{"formula": "In₃GeO₆", "sg": "Cmc2₁, #36", "xc": "r²SCAN + spin-orbit coupling", "remark": "The undoped crystal's own electrons and holes change the coefficient by 10 μV/K or more up to 10²¹ per cm³ at 300 K, up to 10²¹ at 600 K and up to 10²¹ at 900 K, and the second set's often at heavier doping and lower temperature too. Those values, of which some even have their sign reversed, hang on the overlap, and on giving electrons and holes the same relaxation time. r2SCAN can close a real gap. HSE06 gives these bands no gap", "undoped Seebeck coefficient (300 K) [μV/K]": 0, "undoped Seebeck coefficient (600 K) [μV/K]": -1, "undoped Seebeck coefficient (900 K) [μV/K]": -2}
{"formula": "intermetallic Ti₂AuGa", "sg": "Cmmm, #65", "xc": "DFT (r2SCAN)", "states at Fermi level with spin-orbit coupling [per eV per atom]": 0.53}
{"formula": "strontium copper chromium arsenide SrCuCrAs₂", "sg": "I4̄m2, #119", "case": "barium replacing strontium (Ba_{Sr}), site fraction 1/5", "xc": "DFT (PBEsol)", "substitution energy [eV]": -0.1}
{"formula": "MgNiMn3O8", "sg": "R-3m", "xc": "r²SCAN+U", "elastic constant (C11) [GPa]": 315, "elastic constant (C12) [GPa]": 74.3, "elastic constant (C13) [GPa]": 52.5, "elastic constant (C33) [GPa]": 149, "elastic constant (C44) [GPa]": 45.2, "elastic constant (C14) [GPa]": 1.9}
{"formula": "LiNbO3-type ZnTiO₃", "case": "missing titanium atom (v_{Ti}), in the growth regime where the defect forms most readily", "xc": "r²SCAN with HSE06 band edges", "formation energy with Fermi level in mid gap [eV]": 2.86}
{"formula": "lithium nickel oxide Li₂NiO₃", "sg": "C2/m, #12", "xc": "r²SCAN+U", "mean phonon frequency (Li) [cm-1]": 389, "mean phonon frequency (Ni) [cm-1]": 371, "mean phonon frequency (O) [cm-1]": 477}
{"formula": "C₃₆H₂₄N₆O₈S₄Zn₂", "sg": "P1̄, #2", "xc": "r²SCAN+rVV10", "field gradient Vzz (Zn) [×10²¹ V/m²]": 3.26, "field gradient's asymmetry (Zn)": 0.43, "quadrupole coupling size (Zn) [MHz]": 9.63, "highest NQR line (Zn) [MHz]": 2.79}
{"formula": "BaMg3La2", "sg": "P4/mmm", "case": "(101) surface, 11.4 Å film", "xc": "DFT (r2SCAN)", "work function [eV]": 2.8}
{"formula": "lanthanum iridium silicide La₄IrSi", "sg": "P2₁/m, #11", "xc": "DFT (r2SCAN)", "resistivity times mean free path along worst axis [×10⁻¹⁶ Ω m²]": 33.6, "spin polarisation of current [%]": 3}
{"formula": "intermetallic Fr₃RbNa₂Bi₂", "sg": "P3m1, #156", "xc": "r²SCAN+rVV10 shifted to the HSE06 gap", "theoretical onset above band gap [eV]": 0.28, "onset of direct absorption at 10 per μm [eV]": 1.66, "direct absorption at 589 nm [per μm]": 36, "efficiency of an ideal solar cell 0.5 μm thick by direct absorption [%]": 4.0}
{"formula": "nickel hafnium silicide Ni₄HfSi₃", "sg": "Cmm2, #35", "xc": "DFT (r2SCAN)", "lowest optical phonon at the zone centre (negative if imaginary) [cm⁻¹]": 81.87}
{"formula": "C12H16NiS8", "sg": "P1", "xc": "r²SCAN+rVV10", "mean electron effective mass [electron masses]": 0.98}